Formula; Space group; Case; Theory; Remark; Result
wolframite-type indium vanadate; P2/c; Zn atom occupying a vanadium lattice site (Zn_V), 1/4 substitution; DFT (r2SCAN); -; "unit cell dimension a 4.812 Å; cell length b 5.574 Å; cell length c 5.000 Å; mean dopant-site bond length (CN = 6) 2.027 Å; relative variation of the volume per atom 1.661 %"
TlCeI4; C2/m; -; r²SCAN+rVV10 shifted to the HSE06 gap; -; "long-wavelength limit of the optical refractive index n_∞ 1.99; optical dielectric constant 3.96; n(589 nm) 2.05; double refraction at long wavelengths 0.090; birefringence at a wavelength of 589 nm 0.104; V_d 23"
AgBaP; P63/mmc; -; AMSET without the carriers' screening of phonons (r²SCAN's bands fitted to HSE06's, with spin-orbit coupling); -; "Fröhlich scattering fraction for electrons in the impurity-free crystal at 600 K 97 %; ratio of the maximum n-type power factor along the best axis to the worst-axis power factor at the same carrier concentration (AMSET, 600 K) 26.9; maximum n-type power factor along the best axis at 600 K (AMSET) 23.8 μW/(cm K²); n-type electrical conductivity from AMSET at a carrier density of 10¹⁹ cm⁻³ and T = 600 K 30 S/cm; electron drift mobility μ computed using AMSET at a carrier density of 10¹⁹ cm⁻³ and 600 K 19 cm² V⁻¹ s⁻¹"
amorphous (SiO2)0.75(Y2O3)0.181(Al2O3)0.069; -; -; r²SCAN+rVV10; a learned potential made the glass; "mass density 3.371 g/cm3; Young modulus 83.176 GPa; average number of nearest neighbors per cation 4.777; mean nearest-neighbour bond distance 1.923 Å; formation energy E_f -3.250 eV atom⁻¹"